Computed values

GaP / PBEsol / α_V/3 (300 K): 4.890 ×10⁻⁶ K⁻¹ / Grüneisen γ(300 K): 0.693 / heat capacity at 300 K under constant pressure: 43.74 J/(mol K) / S(298.15 K): 52.56 J/(mol K); vs observed: linear thermal expansion coefficient = 5.3 10⁻⁶/K (zincblende, single crystal, 300 K, n-type, 1-8e16 cm-3), Grüneisen parameter = 0.76 (high-temperature value, thermal expansion), heat capacity = 43.8 J/(mol K) (cubic), standard entropy = 12.5 cal/(mol K) (298 K)
La2TiZnAs2O2 [P-4m2], on the lattice of La2TiZnSb2O2 / PBEsol+DMFT / electronic specific-heat coefficient γ: 19.056 mJ/(mol K²)
ordered Cd0.5Zn0.5Te0.5Se0.5 [I212121, orthorhombic] / r2SCAN+rVV10 / isochoric molar heat capacity at 50 K: 21.6 J/(mol K) / isochoric molar heat capacity at 100 K: 37.2 J/(mol K) / isochoric molar heat capacity at 200 K: 46.0 J/(mol K) / isochoric molar heat capacity at 298 K: 48.0 J/(mol K) / isochoric molar heat capacity at 600 K: 49.4 J/(mol K) / isochoric molar heat capacity at 1000 K: 49.8 J/(mol K)
Sc2HfFe [Cmcm, orthorhombic] / r²SCAN / energy above the convex hull: 128 meV per atom / energy of cohesion: 4.74 eV per atom / density of states at the Fermi level: 0.83 per eV per atom / γ_band: 7.84 mJ/(mol K²) / density: 6.71 g/cc / SOC-corrected formation energy: 0.029 eV per atom
Hg2CdSe2S [Cmc21, orthorhombic] / r2SCAN+rVV10 / isochoric molar heat capacity at 50 K: 71.4 J/(mol K) / isochoric molar heat capacity at 100 K: 110.4 J/(mol K) / isochoric molar heat capacity at 200 K: 136.8 J/(mol K) / isochoric molar heat capacity at 298 K: 143.4 J/(mol K) / isochoric molar heat capacity at 600 K: 148.2 J/(mol K) / isochoric molar heat capacity at 1000 K: 148.8 J/(mol K)
Ti4SnN2O [P-6m2, hexagonal] / PBEsol+DMFT / electronic specific-heat coefficient γ: 12.456 mJ/(mol K²)
VZnCd2In3 [C2/m] / PBEsol+DMFT / electronic specific-heat coefficient γ: 8.526 mJ/(mol K²)
Sr3Pd20P6 [Fm-3m] / r²SCAN / energy above the convex hull: 35 meV per atom / energy of cohesion: 4.37 eV per atom / density of states at the Fermi level: 0.35 per eV per atom / γ_band: 23.5 mJ/(mol K²) / density: 9.19 g/cc
CrSbS [P213, cubic] / r²SCAN / vibrational entropy at 50 K: 6.9 J/(mol K) / vibrational entropy at 100 K: 25.8 J/(mol K) / vibrational entropy at 200 K: 62.4 J/(mol K) / vibrational entropy at 298 K: 88.5 J/(mol K) / vibrational entropy at 600 K: 138.6 J/(mol K) / vibrational entropy at 1000 K: 176.1 J/(mol K)
KYCuS3 [P21/m, monoclinic] / r2SCAN+rVV10 / energy above the convex hull: 89 meV per atom / energy of cohesion: 4.58 eV per atom / density of states at the Fermi level: 0.54 per eV per atom / γ_band: 7.62 mJ/(mol K²) / density: 3.27 g/cc
B13As3 [P1] / r2SCAN+rVV10, harmonic / r2SCAN ratio of the top to the bottom of the first phonon gap (1 if gapless): 1.03 / vibrational zero-point energy at the r²SCAN level: 114.3 meV per atom / vibrational entropy S_vib at 298 K (r2SCAN): 146 J/(mol K)
Sr2MgIn4Al3 [P-4m2, tetragonal] / r²SCAN / energy above the convex hull: 31 meV per atom / energy of cohesion: 2.92 eV per atom / density of states at the Fermi level: 0.22 per eV per atom / γ_band: 5.1 mJ/(mol K²) / density: 4.77 g/cc
Cu10Sn3 with Au on 6 of 20 Cu sites / r²SCAN / volume change on formation from the elements: -6.38 % / formation energy relative to the pure elements: -0.0199 eV/atom / reaction energy for formation from competing phases: 0.069 eV/atom
BaTi2O5 [Pnma, orthorhombic] / r²SCAN / isochoric molar heat capacity at 50 K: 24.8 J/(mol K) / isochoric molar heat capacity at 100 K: 64.8 J/(mol K) / isochoric molar heat capacity at 200 K: 122.4 J/(mol K) / isochoric molar heat capacity at 298 K: 152.0 J/(mol K) / isochoric molar heat capacity at 600 K: 184.0 J/(mol K) / isochoric molar heat capacity at 1000 K: 193.6 J/(mol K)
Al2SbTe4 [P4/nnc, tetragonal] / r2SCAN+rVV10 / isochoric molar heat capacity at 50 K: 77.7 J/(mol K) / isochoric molar heat capacity at 100 K: 121.1 J/(mol K) / isochoric molar heat capacity at 200 K: 154.7 J/(mol K) / isochoric molar heat capacity at 298 K: 164.5 J/(mol K) / isochoric molar heat capacity at 600 K: 172.2 J/(mol K) / isochoric molar heat capacity at 1000 K: 173.6 J/(mol K)
Ba2MoN2 [Pnma, orthorhombic] / PET-MAD, harmonic, at constant volume, on a structure that the potential relaxed and DFT didn't / MLIP harmonic C_V(298 K): 109.5 J/(mol K)
SrScIrO6 [P312] / r²SCAN / isochoric molar heat capacity at 50 K: 35.1 J/(mol K) / isochoric molar heat capacity at 100 K: 78.3 J/(mol K) / isochoric molar heat capacity at 200 K: 140.4 J/(mol K) / isochoric molar heat capacity at 298 K: 174.6 J/(mol K) / isochoric molar heat capacity at 600 K: 208.8 J/(mol K) / isochoric molar heat capacity at 1000 K: 218.7 J/(mol K)
Rh2Al8Ge [C2/m, monoclinic] / r²SCAN / energy above the convex hull: 80 meV per atom / energy of cohesion: 4.39 eV per atom / density of states at the Fermi level: 0.25 per eV per atom / γ_band: 6.6 mJ/(mol K²) / density: 4.82 g/cc
Sc3PdGa2 [P4/mmm, tetragonal], (101) face, 12.6 Å thick film / PBEsol+DMFT / electronic specific-heat coefficient γ: 9.570 mJ/(mol K²)
SrHfCoAs2 [I-4m2, tetragonal] / PBEsol+DMFT / electronic specific-heat coefficient γ: 15.565 mJ/(mol K²)
MgPd7Se2 [I4/mmm, tetragonal] / r²SCAN / energy above the convex hull: 68 meV per atom / energy of cohesion: 3.87 eV per atom / density of states at the Fermi level: 0.73 per eV per atom / γ_band: 17.1 mJ/(mol K²) / density: 9.29 g/cc
ordered CrSe0.5S1.5 [P3m1, trigonal] / r2SCAN+rVV10 / isochoric molar heat capacity at 50 K: 9.6 J/(mol K) / isochoric molar heat capacity at 100 K: 30.3 J/(mol K) / isochoric molar heat capacity at 200 K: 55.8 J/(mol K) / isochoric molar heat capacity at 298 K: 65.1 J/(mol K) / isochoric molar heat capacity at 600 K: 72.3 J/(mol K) / isochoric molar heat capacity at 1000 K: 73.8 J/(mol K)
Ga2GeSe [I-42d] / r²SCAN / equilibrium volume at 300 K: 23.97 Å^3/atom / theoretical density at a temperature of 300 K: 5.04 g/cc / static bulk modulus B_0: 60 GPa / volumetric elastic modulus at 0 K: 59 GPa / volumetric elastic modulus at 300 K: 57 GPa / C_p(300 K): 94.8 J/(mol K)
CeNi4B [P6/mmm, hexagonal] / r²SCAN / energy above the convex hull: 8 meV per atom / energy of cohesion: 5.22 eV per atom / density of states at the Fermi level: 0.78 per eV per atom / γ_band: 11.04 mJ/(mol K²) / density: 8.64 g/cc
Hg3Tl6SeS2 [C2/m, monoclinic] / r2SCAN+rVV10 / energy above the convex hull: 52 meV per atom / energy of cohesion: 2.36 eV per atom / density of states at the Fermi level: 0.18 per eV per atom / γ_band: 4.9 mJ/(mol K²) / density: 9.20 g/cc / SOC-corrected formation energy: -0.206 eV per atom
Ca2Pt3In5 [Cmc21] / r²SCAN / energy above the convex hull: 21 meV per atom / energy of cohesion: 4.09 eV per atom / density of states at the Fermi level: 0.46 per eV per atom / γ_band: 10.9 mJ/(mol K²) / density: 9.40 g/cc / SOC-corrected formation energy: -0.757 eV per atom
FeB-type HfSi / r²SCAN / isochoric molar heat capacity at 50 K: 10.0 J/(mol K) / isochoric molar heat capacity at 100 K: 23.6 J/(mol K) / isochoric molar heat capacity at 200 K: 38.4 J/(mol K) / isochoric molar heat capacity at 298 K: 44.0 J/(mol K) / isochoric molar heat capacity at 600 K: 48.2 J/(mol K) / isochoric molar heat capacity at 1000 K: 49.2 J/(mol K)
Sc3ZrAl4 [Pmma] / r²SCAN / energy above the convex hull: 33 meV per atom / energy of cohesion: 4.48 eV per atom / density of states at the Fermi level: 0.56 per eV per atom / γ_band: 10.64 mJ/(mol K²) / density: 3.60 g/cc
B2 VRu [Pm-3m] / PBEsol+DMFT / electronic specific-heat coefficient γ: 10.122 mJ/(mol K²)
β-TeO2 / r2SCAN+rVV10 / vibrational entropy at 50 K: 8.1 J/(mol K) / vibrational entropy at 100 K: 21.6 J/(mol K) / vibrational entropy at 200 K: 46.5 J/(mol K) / vibrational entropy at 298 K: 67.2 J/(mol K) / vibrational entropy at 600 K: 111.9 J/(mol K) / vibrational entropy at 1000 K: 148.5 J/(mol K); vs observed: standard entropy = 16.8 cal/(mol K) (tellurite, 298.15 K)
NiGaF5 [C2221, orthorhombic] / PET-OMat, harmonic, at constant volume, on a structure that the potential relaxed and DFT didn't / MLIP harmonic C_V(298 K): 146.3 J/(mol K)
ordered YIn0.8Al0.2 [P4/mmm, tetragonal] / r²SCAN / energy above the convex hull: 41 meV per atom / energy of cohesion: 3.95 eV per atom / density of states at the Fermi level: 0.43 per eV per atom / γ_band: 2.04 mJ/(mol K²) / density: 5.98 g/cc